With GAM, we obtain for Mg₄CuIn (#15) a density of electronic states g(E) within roughly 0.4 eV on either side of the Fermi level of 0.391 states/eV per atom. Calculations on the C 1s level in Al₅C₃N (#186) (reference: graphite, in space group 194) with r²SCAN yield a BE relative to the VBM of 281.58 eV, a core-electron binding energy shift (ΔCEBE) of -2.82 eV, an initial-state shift of -2.47 eV and a core-hole screening contribution to the binding energy shift of -0.35 eV. Calculations on a (001)-oriented Sr₂PdO₃ surface (#71) (top layer O, then Sr) with r²SCAN yield a surface energy σ of 0.73 J m-2. Calculations on BaSrMg4Ti4O14 (Cm) with AM05 (remark: doubtful: it includes the strain energy of another functional's geometry) yield a mixing enthalpy with respect to Cm SrMg₂Ti₂O₇ and Cm BaMg₂Ti₂O₇ of 1.251 meV per atom. Calculations on NbSi (Cmmm) with r2SCAN+rVV10 yield a density of electronic states g(E) within roughly 0.2 eV on either side of the Fermi level of 0.480 states/eV per atom and an average electron speed at the Fermi level of 7.833 10⁵ m/s. Calculations on Cmcm Hf3AlN(021) on I-42d AgAlS2(101) with r2SCAN+rVV10 (remark: this method failed a lab check: work of separation) yield an interface separation energy of 2.44 J m-2. Calculations on MgVGe (P4/nmm) with HSE yield a density of electronic states g(E) within roughly 0.2 eV on either side of the Fermi level of 0.370 states/eV per atom. With r²SCAN, we obtain for Y₂Si₂O₇ (#62) an electron effective mass for density of states calculations of 0.49 m₀, a N_c at room temperature of 8.5e+18 cm⁻³, an energy difference between the first and second conduction bands of 0.46 eV, a hole mass of 4.8 m₀, a DOS effective mass m*_DOS (holes) of 6.8 m₀ and an effective DOS N_v (T = 300 K) of 4.4e+20 cm⁻³. Calculations on the AlₓGa₁₋ₓSb (x = 0.25)/AlₓGa₁₋ₓSb (x = 0.875) heterojunction, (001) orientation, at the in-plane lattice constant of Al₀.₈₇₅Ga₀.₁₂₅Sb with HSE06 + SOC yield an E_c(Al₀.₈₇₅Ga₀.₁₂₅Sb) - E_c(Al₀.₂₅Ga₀.₇₅Sb) of 0.358 eV, an E_v(Al₀.₂₅Ga₀.₇₅Sb) - E_v(Al₀.₈₇₅Ga₀.₁₂₅Sb) of 0.318 eV, a computed energy gap of Al₀.₂₅Ga₀.₇₅Sb of 0.793 eV and a computed energy gap of Al₀.₈₇₅Ga₀.₁₂₅Sb of 1.47 eV. With r2SCAN + SOC, we obtain for conduction-band electrons in FeAs₄ (#12) (remark: The undoped crystal's own electrons and holes change the coefficient by 10 μV/K or more up to 10¹⁸ per cm³ at 300 K, up to 10¹⁹ at 600 K and up to 10²⁰ at 900 K, and the second set's often at heavier doping and lower temperature too. Those values, of which some even have their sign reversed, hang on the gap, and on giving electrons and holes the same relaxation time. r2SCAN usually makes a gap too narrow. HSE06 gives these bands a gap of 0.66 eV) a maximum S²σ/τ at room temperature of 26 ×10¹⁰ W/(m K² s), a maximum S²σ/τ at 600 K of 75 ×10¹⁰ W/(m K² s) and a maximum S²σ/τ at 900 K of 120 ×10¹⁰ W/(m K² s). With r²SCAN, we obtain for CaYCu2Ga4 (Amm2) a reflectivity (450 nm) of 53 %, a reflectivity (550 nm) of 58 %, a reflectivity (633 nm) of 60 % and a reflectivity (650 nm) of 60 %. Calculations on MnInF3 (P-1) with r2SCAN+U+rVV10 shifted to the HSE06 gap yield a static refractive index n(0) of 2.03, a high-frequency dielectric constant ε_∞ of 4.14, an index of refraction at 589 nm of 2.29, a long-wavelength birefringence of 0.519, a 589 nm birefringence of 0.941 and a direct absorption edge (α = 1 μm⁻¹) of 2.66 eV. Calculations on a (101)-oriented WCoBe surface (#74) with r²SCAN yield a surface energy σ of 3.21 J m-2. With r²SCAN, we obtain for Y₄IrZn₃ (#123) an incompressibility of 78 GPa. Calculations on Ba3MgTe2O9 (P-3m1) with r²SCAN yield a NN Te–O separation of 1.96 Å, a NN Mg–O separation of 2.14 Å and a NN Ba–O separation of 2.91 Å. Calculations on ZnInGaTe₂S₂ (#5) with r2SCAN+rVV10 yield an elastic stiffness C46 of 0.9 GPa.